We ran r2SCAN+U and HSE06 on Y3WO7 (yttrium tungsten oxide) (No. 20) (remark: signs depend on the cell's orientation) and found that its piezoelectric coefficient d14 is -0.8 pC/N, its piezoelectric coefficient d25 is 0.2 pC/N and its piezoelectric coefficient d36 is 0.2 pC/N.

When SrRu3O9 (P21/m) is calculated with DFT (r2SCAN), the log-log slope of magnetic moment versus volume is 0.29 and the hydrostatic bulk modulus is 127 GPa.

We ran G0W0 with the Bethe-Salpeter equation (from r2SCAN) on Mg4Nb2O9 (P-3c1) and found that its calculated G0W0+BSE optical gap is 5.13 eV, its lowest direct excitonic transition energy from G₀W₀ and the Bethe–Salpeter equation is 5.13 eV and its calculated binding energy of the exciton associated with the optical gap is 0.96 eV.

When Ba3Sc2O6 (barium scandium oxide) (No. 139) (temp. 600 K) is calculated with DFT (r2SCAN), the phonon thermal conductivity along the a axis is 2.6 W/m-K, the lattice thermal conductivity along [010] is 2.6 W/m-K and the κ_L,c is 1.9 W/m-K.

When a P_Te center (site 2 of 7) in Pd3HfTe7Se (No. 156) (1 out of 21) is calculated with HISS, the DOS within ~0.4 eV of E_F is 0.324 states/eV per atom.

We ran DFT (r2SCAN) on intermetallic NiPd2Sn4 (No. 166) and found that its L* is 83, its CIELAB a* (+ red, − green) is 1, its CIELAB b* (+ yellow, − blue) is -3 and its chroma C* is 3.

When BaPt6Si4 (P1) is calculated with DFT (r2SCAN), the average Bader volume of Ba is 23.5 Å^3, the average Bader volume of Pt is 23.2 Å^3 and the average Bader volume of Si is 10.5 Å^3.

We ran DFT (r2SCAN) on AgScPuS4 (silver scandium plutonium sulfide) (No. 74) and found that its net magnetic moment μ is 0.00 μB per atom.

We ran DFT (PBEsol) on Zn3V2O8 (P-1) and found that its frequency of the lowest Γ-point optical mode (negative values denote imaginary frequencies) is 61.70 cm-1.

When Hf2TiO6 (hafnium titanium oxide) (No. 136) is calculated with DFT (r2SCAN), the r2SCAN Boltzmann-transport lattice thermal conductivity κ_l along the best-conducting direction at room temperature is 8.26 W/m-K.

We ran DFT (PBEsol) on Hg3Zn3Se4Te2 (Cm) (+0.8% biaxial strain in the (100) plane) and found that its V/N is 27.6 Å³/atom.

We ran rev-vdW-DF2 on intermetallic Fe2Ni3Cu (No. 123) (remark: doubtful: it includes the strain energy of another functional's geometry) and found that its formation energy is -0.02 eV atom⁻¹.

When intermetallic ZrAuGa2 (No. 123) is calculated with OFR2, the DOS within ~0.2 eV of E_F is 0.353 states/eV per atom and the mean Fermi speed is 6.516 10⁵ m/s.

We ran hybrid DFT (HSE06) on the (0 1 -1) surface of H5As3O10 (No. 2) (outermost layer a half layer of H, subsurface H and O, from the bulk band edges) and found that its CBM depth below vacuum is 3.15 eV.

We ran DFT (r2SCAN) on MgSc2S3 (I4/mmm) and found that its formation energy is -1.94 eV atom⁻¹.

We ran r2SCAN + spin-orbit coupling on Li2PbCdBr6 (lithium lead cadmium bromide) (No. 146) and found that its r2SCAN E_g w/ SOC is 3.08 eV.